derived from ABINIT (r²SCAN) and from the RPA on formation and cohesion (on r²SCAN's orbitals) predicts that HfNb3 in Immm has a disagreement between the RPA's formation energy and the functional's of 0.006 eV per atom.